NiGaV₃Se₈ (No. 160)
functional: DFT (r2SCAN)
magnetic moment per atom: 0.0 μ_B/atom

CsPbF₃ (No. 148)
functional: hybrid DFT (HSE06)
magnetic moment per atom: 0.0 μ_B/atom

ordered AlTe₀.₅S₂.₅ (No. 166)
functional: r2SCAN+rVV10
magnetic moment per atom: 0.0 μ_B/atom

Cs₂AgAmCl₆ (No. 225)
functional: r2SCAN+rVV10
magnetic moment per atom: 0.0 μ_B/atom

Ta₆AlBi (No. 123)
functional: DFT (PBEsol)
magnetic moment per atom: 0.0 μ_B/atom

NiAs-type TiS
functional: r2SCAN+rVV10
magnetic moment per atom: 0.0 μ_B/atom

Mn₂Al₂Si (No. 164)
functional: DFT-LDA
magnetic moment per atom: 0.7 μ_B/atom

C₁₃H₇N₃Se (No. 4)
functional: r2SCAN+D4
magnetic moment per atom: 0.0 μ_B/atom

BaMn₂As₂O (No. 123)
functional: DFT (PBEsol)
magnetic moment per atom: 0.0 μ_B/atom

SrIn(BO₃)₂ (No. 148)
functional: DFT (r2SCAN)
magnetic moment per atom: 0.1 μ_B/atom

GeAs₂Te₂Se₂ (No. 166)
functional: r2SCAN+D4
magnetic moment per atom: 0.0 μ_B/atom

V₅Re₅O₂₄ (No. 5)
functional: hybrid DFT (HSE06)
magnetic moment per atom: 0.0 μ_B/atom

Cu₅CoSc₆O₁₃ (No. 156)
functional: r2SCAN+U
remark: the magnetic order is undecided
magnetic moment per atom: 0.0 μ_B/atom

Ta₄CrRu₃ (No. 123)
functional: DFT (r2SCAN)
magnetic moment per atom: 0.1 μ_B/atom

Ti₄Mn₃Ga (No. 123)
functional: DFT (r2SCAN)
magnetic moment per atom: 0.2 μ_B/atom

CoU₂F₁₀·8H₂O (No. 14)
functional: r2SCAN+U+rVV10
magnetic moment per atom: 0.1 μ_B/atom

HoPd3S4 (Pm-3n)
functional: DFT (r2SCAN)
remark: 4f moments left out
magnetic moment per atom: 0.0 μ_B/atom

NiTa₂O₆(100) slab (No. 136), d_slab = 9.5 Å
functional: r2SCAN+rVV10
magnetic moment per atom: 0.2 μ_B/atom

orthorhombic Fe3B (Pnma)
functional: DFT (r2SCAN)
magnetic moment per atom: 1.8 μ_B/atom

Rb₂MnCl₅Br (No. 107)
functional: PBEsol+U
magnetic moment per atom: 0.3 μ_B/atom

YFeBe (No. 62)
functional: DFT (r2SCAN)
magnetic moment per atom: 0.0 μ_B/atom

La2Co2AlC (Immm)
functional: DFT (r2SCAN)
magnetic moment per atom: 0.0 μ_B/atom

V₂RuOs₂Te (No. 139)
functional: r2SCANh
magnetic moment per atom: 0.0 μ_B/atom

KLiAgF₆ (No. 5)
functional: DFT (r2SCAN)
magnetic moment per atom: 0.1 μ_B/atom